DFT results

formula & space group & system & theory & Sb isomer shift δ (vs. InSb) [mm/s] & antimony nuclear quadrupole coupling e²Qq [mm/s] & Vzz(Sb) [×10²¹ V/m²] & Sb-site field-gradient asymmetry parameter \\
\hline
BaSb2Se4 & Cmcm, no. 63 & Sb-121 Mossbauer data & r2SCAN+rVV10 & -7.50 & 2.34 & -5.35 & 0.34 \\